First-principles data

MACE-MPA-0 (machine-learned potential) predicts that Y2AuO2 (I4/mmm) has a cell volume V (Z = 2) of 185.7 Å³.
r²SCAN predicts that Mo$_{2}$BiTlO$_{8}$ (#49) has a cell volume V (24 atoms) of 377.0 Å³.
r²SCAN predicts that Sr2Mg2Au (C2/c) has a cell volume V (Z = 4) of 616.4 Å³.
SevenNet-0 (machine-learned potential) predicts that Ni$_{3}$Pd$_{3}$Rb$_{4}$S$_{8}$ (#5) has a cell volume V (36 atoms) of 893.9 Å³.
rVV10 predicts that Al3GaTe10 (P1) (remark: doubtful: it relaxed to a cell whose proportions differ from the given one's by over 8%) has a cell volume V of 464.4 Å³, a number of formula units Z of 1 and a volume per atom of 33.17 Å³.
r²SCAN predicts that Na4CuAuAs2 (C2/m) has a cell volume V of 342.6 Å³ and a number of atoms in the cell of 16.
r²SCAN predicts that VThO$_{4}$ (#141) has a cell volume V of 350.9 Å³ and a number of atoms in the cell of 24.
r2SCAN+rVV10 gives Sn$_{8}$Al$_{11}$Cd$_{8}$As$_{27}$ (#119) a cell volume V (Z = 2) of 2780 Å³.
r²SCAN predicts that BiLaF$_{6}$ (#187) has a cell volume V of 106.6 Å³, a number of atoms in the cell of 8 and a volume per atom of 13.32 Å³.
MACE-MPA-0 (machine-learned potential) predicts that Nb$_{2}$SnCaO$_{8}$ (#119) has a cell volume V (Z = 2) of 341.9 Å³ and a volume per atom of 14.25 Å³.
r²SCAN predicts that ordered ScSe$_{0.25}$S$_{0.75}$ (#65) has a cell volume V (16 atoms) of 293.8 Å³ and a volume per atom of 18.36 Å³.
r²SCAN gives PtCaSi$_{3}$ (#65) a cell volume V (20 atoms) of 368.9 Å³.
r²SCAN predicts that tetragonal silver indium sulfide has a cell volume V (Z = 4) of 393.4 Å³.
GGA-PBEsol predicts that Pb$_{5}$S$_{3}$Se$_{2}$ (#139) has a cell volume V of 536.2 Å³, a number of formula units Z of 2 and a volume per atom of 26.81 Å³.
GGA-PBEsol predicts that In$_{2}$Au$_{3}$PdCa$_{2}$ (#156) has a cell volume V (8 atoms) of 169.7 Å³.
r2SCAN+rVV10 gives Hg4In5Se (R-3m) a cell volume V (hexagonal axes) of 761.4 Å³ and a number of formula units Z of 3.
HISS gives cadmium gallate (#74) a cell volume V (Z = 4) of 311.8 Å³.
r²SCAN gives Ir$_{3}$V (#59) a cell volume V (8 atoms) of 110.4 Å³.
PBE0 predicts that Sc$_{2}$Ca$_{2}$O$_{5}$ (#63) has a cell volume V (Z = 4) of 445.3 Å³ and a volume per atom of 12.37 Å³.
r2SCAN+rVV10 predicts that trigonal Se (P3221) has a cell volume V of 80.54 Å³ and a number of atoms in the cell of 3.
rev-vdW-DF2 predicts that Sb6Se6TeS2 (Cm) has a cell volume V of 819.8 Å³ and a number of formula units Z of 2.
MACE-MPA-0 (machine-learned potential) gives Nb$_{5}$Ta$_{3}$ (#123) a cell volume V of 146.3 Å³ and a number of formula units Z of 1.
HSE06+D3 gives IBr$_{3}$ (#2) a cell volume V of 311.3 Å³ and a number of atoms in the cell of 8.
r²SCAN gives Tl$_{6}$Na (#187) a cell volume V (Z = 1) of 217.4 Å³.
r2SCAN+rVV10 predicts that Th$_{3}$La (#221) has a cell volume V of 127.5 Å³ and a number of formula units Z of 1.
r²SCAN predicts that Zn$_{2}$Ni$_{9}$Ca (#127) has a cell volume V of 300.0 Å³ and a number of atoms in the cell of 24.
r²SCAN predicts that Sc4Pd15Sn (P4/mmm) has a cell volume V (20 atoms) of 315.2 Å³.
r²SCAN predicts that GaMo$_{3}$B$_{3}$ (#63) has a cell volume V (Z = 4) of 303.8 Å³.
r²SCAN predicts that RuTbO$_{4}$ (#14) has a cell volume V (24 atoms) of 289.0 Å³ and a volume per atom of 12.04 Å³.
r²SCAN gives AuAgYLa (#38) a cell volume V (8 atoms) of 209.1 Å³.
GGA-PBEsol gives Ti$_{3}$Sc (#194) a cell volume V of 145.1 Å³ and a number of atoms in the cell of 8.
r²SCAN gives In$_{6}$B (#8) a cell volume V of 3976 Å³, a number of atoms in the cell of 154 and a volume per atom of 25.82 Å³.